Simulation summary

r²SCAN predicts that monoclinic Pm$_2$TbHoN$_4$ (No. 10) (remark: 4f levels left out) has an energy above hull of 18 meV/atom and a density of 8.91 g/cm³. r2SCAN+rVV10 gives (NH4)2SrFe(CN)6·2H2O (C2/c) an energy above hull of 127 meV/atom, a cohesive energy of 4.59 eV/atom and a density of 1.91 g/cm³. r2SCAN+rVV10 gives monoclinic Cs$_2$CaThTe$_4$ (No. 10) an energy above hull of 0.0 meV/atom, a cohesive energy of 4.11 eV/atom, a density of 5.30 g/cm³ and a formation energy with spin-orbit coupling of -1.586 eV/atom. r2SCAN+rVV10 gives GeSiCl (P-3m1) an energy above hull of 69 meV/atom, a cohesive energy of 3.95 eV/atom and a density of 3.12 g/cm³.